Within r2SCAN+rVV10, C<sub>14</sub>H<sub>24</sub>Cl<sub>2</sub>N<sub>4</sub>O<sub>10</sub> (space group P-1, #2) is found to have a stiffness coefficient c<sub>45</sub> of -1.1 GPa, a stiffness coefficient c<sub>46</sub> of -0.4 GPa and a stiffness coefficient c<sub>56</sub> of 0.6 GPa.
PdAu6Zn2 (space group C2/m) was studied in r2SCAN, where its stiffness coefficient c<sub>11</sub> equals 176 GPa, its stiffness coefficient c<sub>12</sub> equals 139 GPa, its stiffness coefficient c<sub>13</sub> equals 121 GPa, its stiffness coefficient c<sub>22</sub> equals 152 GPa, its stiffness coefficient c<sub>23</sub> equals 129 GPa and its stiffness coefficient c<sub>33</sub> equals 181 GPa.
Ba<sub>2</sub>Cu<sub>2</sub>GaF<sub>12</sub> (space group P-1, #2) was studied in r2SCAN, where its stiffness coefficient c<sub>45</sub> equals -3.8 GPa, its stiffness coefficient c<sub>46</sub> equals 0.3 GPa and its stiffness coefficient c<sub>56</sub> equals -0.7 GPa.
HfTa<sub>3</sub>B<sub>4</sub> (space group Pmm2, #25) was studied in r2SCAN, where its stiffness coefficient c<sub>11</sub> equals 544 GPa, its stiffness coefficient c<sub>12</sub> equals 165 GPa, its stiffness coefficient c<sub>13</sub> equals 144 GPa, its stiffness coefficient c<sub>22</sub> equals 508 GPa, its stiffness coefficient c<sub>23</sub> equals 145 GPa and its stiffness coefficient c<sub>33</sub> equals 485 GPa.
ScCoRu (space group Imma, #74) was studied in r2SCAN, where its stiffness coefficient c<sub>44</sub> equals 61.5 GPa, its stiffness coefficient c<sub>55</sub> equals 87.0 GPa and its stiffness coefficient c<sub>66</sub> equals 32.6 GPa.
Within r2SCAN, CrFe5Ir6 (space group Immm) is found to have a stiffness coefficient c<sub>44</sub> of 168 GPa, a stiffness coefficient c<sub>55</sub> of 168 GPa and a stiffness coefficient c<sub>66</sub> of 166 GPa.
Cs2TlFeF6 (space group Fm-3m) was studied in r2SCAN+U, where its stiffness coefficient c<sub>11</sub> equals 75.5 GPa, its stiffness coefficient c<sub>12</sub> equals 22.9 GPa and its stiffness coefficient c<sub>44</sub> equals 10.7 GPa.
Within r2SCAN, Y<sub>3</sub>Ni<sub>4</sub>Zn<sub>2</sub> (space group Amm2, #38) is found to have a stiffness coefficient c<sub>44</sub> of 36.7 GPa, a stiffness coefficient c<sub>55</sub> of 41.5 GPa and a stiffness coefficient c<sub>66</sub> of 41.1 GPa.
Ca<sub>2</sub>CuP<sub>2</sub> (space group C2/m, #12) was studied in r2SCAN, where its stiffness coefficient c<sub>11</sub> equals 116 GPa, its stiffness coefficient c<sub>12</sub> equals 23.6 GPa, its stiffness coefficient c<sub>13</sub> equals 56.2 GPa, its stiffness coefficient c<sub>22</sub> equals 170 GPa, its stiffness coefficient c<sub>23</sub> equals 34.8 GPa and its stiffness coefficient c<sub>33</sub> equals 118 GPa.
Within r2SCAN, MoPd<sub>3</sub>Cu<sub>2</sub> (space group P4/mmm, #123) is found to have a stiffness coefficient c<sub>11</sub> of 315 GPa, a stiffness coefficient c<sub>12</sub> of 116 GPa, a stiffness coefficient c<sub>13</sub> of 169 GPa, a stiffness coefficient c<sub>33</sub> of 229 GPa, a stiffness coefficient c<sub>44</sub> of 114 GPa and a stiffness coefficient c<sub>66</sub> of 58.3 GPa.
Li<sub>4</sub>CaAs<sub>2</sub> (space group R-3m, #166) was studied in r2SCAN, where its stiffness coefficient c<sub>11</sub> equals 105 GPa, its stiffness coefficient c<sub>12</sub> equals 19.2 GPa, its stiffness coefficient c<sub>13</sub> equals 11.4 GPa, its stiffness coefficient c<sub>33</sub> equals 86.9 GPa, its stiffness coefficient c<sub>44</sub> equals 29.6 GPa and its stiffness coefficient c<sub>14</sub> equals 0.3 GPa.
Ni<sub>7</sub>Pd<sub>5</sub> (space group C2/m, #12) was studied in r2SCAN, where its stiffness coefficient c<sub>11</sub> equals 295 GPa, its stiffness coefficient c<sub>12</sub> equals 148 GPa, its stiffness coefficient c<sub>13</sub> equals 113 GPa, its stiffness coefficient c<sub>22</sub> equals 296 GPa, its stiffness coefficient c<sub>23</sub> equals 121 GPa and its stiffness coefficient c<sub>33</sub> equals 310 GPa.
Ag<sub>4</sub>HgGe<sub>2</sub>S<sub>7</sub> (space group Cc, #9) was studied in r2SCAN, where its stiffness coefficient c<sub>46</sub> equals 0.3 GPa.
Within r2SCAN+U, MnVF<sub>4</sub> (space group Cmmm, #65) is found to have a stiffness coefficient c<sub>44</sub> of 28.1 GPa, a stiffness coefficient c<sub>55</sub> of 29.1 GPa and a stiffness coefficient c<sub>66</sub> of 8.5 GPa.
AgAs<sub>3</sub>O<sub>8</sub> (space group C2/m, #12) was studied in r2SCAN, where its stiffness coefficient c<sub>46</sub> equals -23.1 GPa.
Within r2SCAN, Sc<sub>2</sub>MnZn<sub>3</sub> (space group P6<sub>3</sub>/mmc, #194) is found to have a stiffness coefficient c<sub>11</sub> of 162 GPa, a stiffness coefficient c<sub>12</sub> of 47.8 GPa, a stiffness coefficient c<sub>13</sub> of 46.7 GPa, a stiffness coefficient c<sub>33</sub> of 172 GPa and a stiffness coefficient c<sub>44</sub> of 49.6 GPa.
Fe<sub>6</sub>CN<sub>2</sub> (space group C2/m, #12) was studied in r2SCAN, where its stiffness coefficient c<sub>46</sub> equals 1.6 GPa.
Within r2SCAN, monoclinic Cu2SiS3 (space group Cc) is found to have a stiffness coefficient c<sub>44</sub> of 35.0 GPa, a stiffness coefficient c<sub>55</sub> of 32.8 GPa, a stiffness coefficient c<sub>66</sub> of 42.9 GPa, a stiffness coefficient c<sub>15</sub> of 12.6 GPa, a stiffness coefficient c<sub>25</sub> of -14.4 GPa and a stiffness coefficient c<sub>35</sub> of -1.1 GPa.
Ca2FeTeO6 (space group P-1) was studied in r2SCAN+U, where its stiffness coefficient c<sub>44</sub> equals 60.5 GPa, its stiffness coefficient c<sub>55</sub> equals 52.4 GPa, its stiffness coefficient c<sub>66</sub> equals 57.9 GPa, its stiffness coefficient c<sub>14</sub> equals -6.1 GPa, its stiffness coefficient c<sub>15</sub> equals 25.5 GPa and its stiffness coefficient c<sub>16</sub> equals -3.5 GPa.
Within r2SCAN, MnSb (space group Pmma) is found to have a stiffness coefficient c<sub>11</sub> of 116 GPa, a stiffness coefficient c<sub>12</sub> of 18.0 GPa, a stiffness coefficient c<sub>13</sub> of 21.4 GPa, a stiffness coefficient c<sub>22</sub> of 80.6 GPa, a stiffness coefficient c<sub>23</sub> of 33.5 GPa and a stiffness coefficient c<sub>33</sub> of 60.2 GPa.
Within r2SCAN, Li<sub>4</sub>TaN<sub>3</sub> (space group Ibca, #73) is found to have a stiffness coefficient c<sub>11</sub> of 167 GPa, a stiffness coefficient c<sub>12</sub> of 36.8 GPa, a stiffness coefficient c<sub>13</sub> of 49.7 GPa, a stiffness coefficient c<sub>22</sub> of 203 GPa, a stiffness coefficient c<sub>23</sub> of 41.7 GPa and a stiffness coefficient c<sub>33</sub> of 180 GPa.
Nb<sub>2</sub>Te<sub>9</sub> (space group P-1, #2) was studied in r2SCAN+rVV10, where its stiffness coefficient c<sub>45</sub> equals 0.5 GPa, its stiffness coefficient c<sub>46</sub> equals 1.6 GPa and its stiffness coefficient c<sub>56</sub> equals 5.4 GPa.
Within r2SCAN, La<sub>9</sub>Al<sub>3</sub>N<sub>2</sub> (space group P-3m1, #164) is found to have a stiffness coefficient c<sub>11</sub> of 91.9 GPa, a stiffness coefficient c<sub>12</sub> of 28.0 GPa, a stiffness coefficient c<sub>13</sub> of 26.4 GPa, a stiffness coefficient c<sub>33</sub> of 90.8 GPa, a stiffness coefficient c<sub>44</sub> of 30.7 GPa and a stiffness coefficient c<sub>14</sub> of -0.8 GPa.
Within r2SCAN+rVV10, C<sub>9</sub>H<sub>14</sub>O<sub>5</sub> (space group P2<sub>1</sub>, #4) is found to have a stiffness coefficient c<sub>44</sub> of 5.7 GPa, a stiffness coefficient c<sub>55</sub> of 6.0 GPa, a stiffness coefficient c<sub>66</sub> of 3.3 GPa, a stiffness coefficient c<sub>15</sub> of -0.9 GPa, a stiffness coefficient c<sub>25</sub> of -0.2 GPa and a stiffness coefficient c<sub>35</sub> of -1.6 GPa.